Formula & Symmetry & Method & Remark & Result & experiment \\
\hline
NiCu & Pmmn & r2SCAN & - & ρ_calc 9.29 g/cm^3 & - \\
amorphous Hf₁₇.₂Zr₇.₉Ta₅Al₃O₆₇ & - & r²SCAN+rVV10 & a learned potential made the glass & volumetric mass density 7.860 g/cm^3; elastic modulus 147.184 GPa; average coordination number of the cations 6.161; mean bond length 2.075 angstrom; energy of formation -3.551 eV atom⁻¹ & - \\
Y2InGe & Amm2 & r2SCAN & - & ρ_calc 5.960 g/cm^3; mean nearest-neighbor separation 2.912 angstrom; length of lattice vector a 4.125 angstrom; lattice parameter b 4.441 angstrom; cell parameter along the c axis 11.11 angstrom; avg. NN distance at the Y site (7 neighbors) 3.158 angstrom & - \\
Rb2ThIrO6 & Fm-3m & HSE06 & - & ρ_calc 7.61 g/cm^3 & - \\
HfN & P63/mmc & r2SCAN & - & ρ_calc 13.75 g/cm^3; cohesive energy 7.49 eV atom⁻¹; density of states at the Fermi energy 0.099 per eV per atom & HfN (Fm-3m): density = 14 g/cm³; HfN (NaCl type, Fm-3m): cohesive energy = 7.99 eV per atom \\
CoNiBe2 & Fm-3m & r2SCAN & - & ρ_calc 6.60 g/cm^3; energy relative to the most stable decomposition products -4 meV atom⁻¹; cohesive energy 4.58 eV atom⁻¹; density of states at the Fermi energy 0.33 per eV per atom & - \\
Ta₈V & I4/mmm, no. 139 & r2SCAN & - & ρ_calc 15.69 g/cm^3; mean nearest-neighbor separation 2.805 angstrom; length of lattice vector a 9.838 angstrom; cell parameter along the c axis 3.278 angstrom; avg. NN distance at the V site (8 neighbors) 2.783 angstrom & - \\
amorphous Si₂₇.₆La₂.₈Mg₂.₁Ti₂.₁O₆₅.₅ & - & a learned potential & - & volumetric mass density 2.575 g/cm^3; atom density 65.857 atoms/nm³; average coordination number of the cations 4.248 & - \\
Ta₆V₂Au & Immm, no. 71 & r2SCAN & - & ρ_calc 15.08 g/cm^3; mean nearest-neighbor separation 2.768 angstrom; length of lattice vector a 3.371 angstrom; lattice parameter b 9.456 angstrom; cell parameter along the c axis 9.569 angstrom; avg. NN distance at the Au site (14 neighbors) 3.015 angstrom & - \\
CsPr₃Ru₆Ir₂Si₆As₂ & P4̄m2, no. 115 & r2SCAN & - & ρ_calc 8.02 g/cm^3; energy relative to the most stable decomposition products 46 meV atom⁻¹; density of states at the Fermi energy 0.31 per eV per atom & - \\
NbSn & Cmcm, no. 63 & r2SCAN & - & ρ_calc 8.65 g/cm^3; cohesive energy 4.71 eV atom⁻¹; density of states at the Fermi energy 0.709 per eV per atom & - \\
Rb₃Ag₄F₁₂ & Im3̄m, no. 229 & r2SCAN & - & ρ_calc 4.82 g/cm^3; energy relative to the most stable decomposition products 0 meV atom⁻¹; cohesive energy 3.16 eV atom⁻¹; density of states at the Fermi energy 0.27 per eV per atom & - \\
ZrRu₂O₇ & P2₁/c, no. 14 & r²SCAN+rVV10 & - & ρ_calc 6.17 g/cm^3; energy relative to the most stable decomposition products 35 meV atom⁻¹ & - \\
Ba₂ZnGe₂O₇ & P4̄2₁m, no. 113 & r2SCAN & - & ρ_calc 5.09 g/cm^3; energy relative to the most stable decomposition products -22 meV atom⁻¹; cohesive energy 5.15 eV atom⁻¹ & - \\
amorphous cobalt-tungsten-boron (60 at.% Co, 5 at.% W and 35 at.% B) & - & r2SCAN & a learned potential made the glass & volumetric mass density 8.837 g/cm^3; energy of formation -0.022 eV atom⁻¹ & - \\
Sn₅Sb₂ & R3̄m, no. 166 & rev-vdW-DF2 & - & ρ_calc 7.03 g/cm^3; energy relative to the most stable decomposition products 60 meV atom⁻¹; density of states at the Fermi energy 0.51 per eV per atom & - \\